[r2SCAN] K2SiH6 in P-3m1, trigonal: cell volume = 110.2 Å³, number of atoms in the cell = 9
[r2SCAN+rVV10] Ba2Sc2AsP in Imma: cell volume = 779.0 Å³, number of formula units Z = 4
[rVV10] SiTe in Cm, monoclinic: cell volume (Z = 4) = 249.0 Å³
[HSE06] BaSrNb2O6 in Fm-3m: cell volume = 532.0 Å³, number of formula units Z = 4, volume per atom = 13.30 Å³
[PBE] CaMg2Co6Ni3 in R-3m, rhombohedral: cell volume (hexagonal axes) = 486.0 Å³, number of atoms in the cell = 36
[HSE06] AlCrO3 in P63/mmc: cell volume = 94.50 Å³, number of formula units Z = 2
[r2SCAN+D3(BJ)-ATM] ZrTa in P4/nmm, tetragonal: cell volume = 81.35 Å³, number of formula units Z = 2
[PBEsol] ReSTe in F-43m, cubic: cell volume = 1009 Å³, number of atoms in the cell = 48
[PBE] Mg2TlAl in F-43m: cell volume (16 atoms) = 368.8 Å³, volume per atom = 23.05 Å³
[r2SCAN] Sc4BN5 in P21, monoclinic: cell volume = 863.2 Å³, number of formula units Z = 8, volume per atom = 10.79 Å³
[r2SCAN] MgCdS2 in Cm: cell volume (32 atoms) = 767.6 Å³, volume per atom = 23.99 Å³
[r2SCAN] YPtP in P-6m2, hexagonal: cell volume (3 atoms) = 57.06 Å³, volume per atom = 19.02 Å³